## CuAuCdGeS3Te in P1, 2 GPa
r2SCAN+D3(BJ) results
cell volume per atom: 21.9 Å3/atom

## La4P3S in Cmmm
r2SCAN+rVV10 results
cell volume per atom: 27.0 Å3/atom

## Ti2Mn4Ga3 in C2/m
r²SCAN results
cell volume per atom: 14.9 Å3/atom

## MgV2Te4 in C2/m
vdW-DF2 results
cell volume per atom: 28.4 Å3/atom

## Pd4Ge in P4/nbm
GGA-PBEsol results
cell volume per atom: 15.3 Å3/atom

## HfTaSnS6 in P3m1
r2SCAN+D3(BJ) results
cell volume per atom: 21.5 Å3/atom

## Pt2Cu3Ag3 in Fmmm
r2SCAN+D3(BJ)-ATM+SOC results
cell volume per atom: 14.5 Å3/atom

## Y2AsN in P4/mmm
GGA-PBEsol results
cell volume per atom: 19.4 Å3/atom

## ordered Zn0.5Cd0.5Te in P-4m2
GGA-PBEsol results
cell volume per atom: 30.9 Å3/atom

## Ga2SiO3 in P2_1
r²SCAN results
cell volume per atom: 14.5 Å3/atom

## La4In2O in I4/mmm
GGA-PBEsol results
cell volume per atom: 28.7 Å3/atom

## MgZn2Te3 in Cmc2_1
GGA-PBEsol results
cell volume per atom: 29.7 Å3/atom